Task: estimate the LDA+U result for NbO$_{4}$Ti (#12) (remark: doubtful: the average over energy may be far from the value at the Fermi level itself, and can even change the other way).
Answer: DOS within ~0.4 eV of E$_{F}$ 0.453 states/eV per atom

Q: What does optPBE-vdW give for Co$_{2}$Fe$_{8}$Pt (#12)?
A: The DOS within ~0.4 eV of E$_{F}$ is 0.752 states/eV per atom, the spin polarisation near the Fermi level is -42.91 % and the maximum site-projected spin moment is 2.705 Bohr magnetons.

Task: estimate the OFR2 result for As$_{2}$Ga$_{5}$NPSb (#8).
Answer: DOS within ~0.4 eV of E$_{F}$ 0.063 states/eV per atom

Task: estimate the r²SCAN result for a gold dopant on a zinc site (next to 4 Ca and 4 Sr) in Ca$_{3}$SrZn$_{2}$ (#99) (substitution level 1/8).
Answer: DOS within ~0.4 eV of E$_{F}$ 0.784 states/eV per atom